Computed values

Compound, Symmetry, Theory, Calculated band gap [eV]
MgHg2Zn4O7, R3m, rev-vdW-DF2, 0.00
tetragonal CsAuO, "I4/mmm, tetragonal", r2SCAN+rVV10, 1.55
Ba2HfVO6, I4/mmm, hybrid DFT (HSE06), 2.30
Ti4InGa, C2/m, hybrid DFT (HSE06), 0.00